Calculated properties

r2SCAN+rVV10 gives monoclinic Er2NdNa3Se6 [C2/m] a ΔE(VB1–VB2) of 0.00 eV. r2SCAN+rVV10 predicts that trigonal stannous fluoride [P-3m1] has a ΔE(VB1–VB2) of 1.09 eV. DFT-r2SCAN predicts that tetragonal GaAcSr2O5 [I4/mcm] has a ΔE(VB1–VB2) of 0.00 eV. r2SCAN+rVV10 gives triclinic InHg2NaBr4 [P1] a ΔE(VB1–VB2) of 0.83 eV. r2SCAN+rVV10 predicts that orthorhombic ZnSr2As2 [Ibam] has a ΔE(VB1–VB2) of 0.00 eV. r2SCAN+rVV10 gives rhombohedral ScDy3Tl4S8 [R-3m] a ΔE(VB1–VB2) of 0.80 eV. DFT-r2SCAN gives monoclinic AgLi5S3 [C2/c] a ΔE(VB1–VB2) of 0.06 eV. r2SCAN+rVV10 predicts that monoclinic GaAtCl [C2/m] has a ΔE(VB1–VB2) of 0.83 eV. r2SCAN+rVV10 predicts that tetragonal CdNaFrSe2 [I-4m2] has a ΔE(VB1–VB2) of 0.06 eV. r2SCAN+rVV10 predicts that rhombohedral LaFrS2 [R-3m] has a ΔE(VB1–VB2) of 0.00 eV. r2SCAN+rVV10 gives Cs3BiO3 [P213] a ΔE(VB1–VB2) of 0.00 eV. r2SCAN+rVV10 predicts that Cs2ZnTiSe4 [Fddd] has a ΔE(VB1–VB2) of 0.00 eV.